## Ag1 Au1 Ga2 Te4 [I-4], temperature: 300
Boltzmann equation in r2SCAN+rVV10 results
direction-averaged lattice thermal conductivity κ_L at 300 K from dispersion-corrected r2SCAN: 0.55 W/m·K
smallest principal value of the lattice thermal conductivity tensor at 300 K from the Boltzmann transport equation with r²SCAN: 0.50 W/m·K
max/min LTC anisotropy at 300 K (DFT-r2SCAN + BTE): 1.15
mean relative phonon linewidth at 300 K (BTE, r2SCAN): 6.43 %
proportion of κ_L due to wave-like phonon tunnelling at 300 K (Boltzmann equation, r2SCAN): 18.41 %